Computed values

Q: What does r²SCAN give for YMnRh2 (space group Fm-3m)?
A: The unit cell volume (Z = 4) is 270.9 Å³.

Q: What does r²SCAN give for V₂O₅ (space group I2₁3, no. 199)?
A: The cell volume V is 794.9 Å³ and the number of atoms in the cell is 28.

Task: estimate the PET-MAD-S 1.6 (machine-learned potential) result for TaSi₅C₂Ge₄ (space group Pm, no. 6).
Answer: unit cell volume (Z = 1) 195.8 Å³

Q: What does r2SCAN+U give for PaFeBiO₅ (space group C2/c, no. 15)?
A: The unit-cell volume is 470.1 Å³ and the number of atoms in the cell is 32.

Q: What does RPBE give for GeSi₃ (space group P4̄m2, no. 115)?
A: The cell volume (4 atoms) is 86.74 Å³.

Task: estimate the PBE+D3(BJ) result for CrO₃ (space group Ama2, no. 40).
Answer: unit cell volume 233.1 Å³ and number of formula units Z 4

Task: estimate the r2SCAN+rVV10 result for SrY4As4 (space group I4/mmm).
Answer: volume of the unit cell (18 atoms) 498.8 Å³

Task: estimate the r²SCAN result for K₂C₂ (space group Pnma, no. 62).
Answer: cell volume (Z = 4) 381.3 Å³